[r2SCAN+rVV10 shifted to the HSE06 gap] LiI·H2O (space group Pmma, no. 51): onset of direct absorption at 1 per μm = 5.15 eV, calculated onset above band gap = 0.34 eV, onset of direct absorption at 10 per μm = 5.83 eV, direct absorption at 589 nm = 0.00 per μm, efficiency of an ideal solar cell 0.5 μm thick by direct absorption = 0.0 %
[r2SCAN] RuN2 (space group Pnnm, no. 58), at T = 300 K: cubic forces at classical thermal displacements percent of harmonic = 15, four phonon percent of heat carrying phonons scattering = 5, tunnelling percent of conductivity = 0.00
[r2SCAN+rVV10] C30H24Mo4N6Ni2O14 (space group P-1, no. 2): net magnetic moment = 0.03 μB per atom
[r2SCAN+rVV10] BiEuSb (space group Cmcm, no. 63), Mössbauer hyperfine parameters of 121Sb: isomer shift against InSb (Sb) = -1.13 mm/s, quadrupole coupling (Sb) = 15.83 mm/s, field gradient Vzz (Sb) = -36.1 ×10²¹ V/m², field gradient's asymmetry (Sb) = 0.38